Calculated properties

Within r²SCAN, a neutral O vacancy defect (Va_O) in A-site-ordered perovskite YCu3V4O12 (O-rich limit) is found to have a formation energy of 3.9 eV. Within PBEsol, neutral interstitial Ba (Ba_i) in tetragonal barium gold aluminum germanide (Ba2Au4AlGe3) (P-4m2, No. 115) (30-atom supercell, elemental reference states) is found to have a formation energy of 2.7 eV. Within vdW-DF-cx, neutral O in an interstitial position (O_i) in orthorhombic In3Ga3P4As2 (Pmm2, No. 25) (24-atom supercell, elemental reference states) (remark: doubtful: it includes the strain energy of another functional's geometry) is found to have a formation energy of -1.7 eV. A neutral Ga vacancy defect (VGa) in chalcopyrite AgGaS2 (I-42d, No. 122) (Ga-rich limit) was studied in r²SCAN, where its formation energy equals 4.8 eV.